DFT results

Cd9Cs8Te15 (Cm, monoclinic), gap: HSE06, wavelength: 589, thickness: 500 by an independent-particle absorption spectrum (r2SCAN+rVV10, shifted to HSE06's gap) => calculated offset of the absorption edge above E_g 0.20 eV, refractive index at 589 nm 2.66, birefringence Δn at 589 nm 0.202